Calculated properties

formula & space group & functional & result \\
\hline
EuMg2Sb2 & P-3m1 & DFT-HSE06 & high-frequency dielectric constant 9.56; optical refractive index 3.09; optical birefringence 0.012; sub-bandgap reflectance 0.261; electronic polarizability 25.7 Å³ per formula unit \\
melilite-type Ho$_2$Be$_2$SiO$_7$ & - & DFT-r2SCAN & high-frequency dielectric constant 3.39; ionic dielectric constant 7.32; optical refractive index 1.84; optical birefringence 0.039; sub-bandgap reflectance 0.088; electronic polarizability 13.2 Å³ per formula unit \\